According to r2SCAN, CaLa2MgFe (space group P4/mmm, no. 123) has a calculated energy gap of 0.00 eV.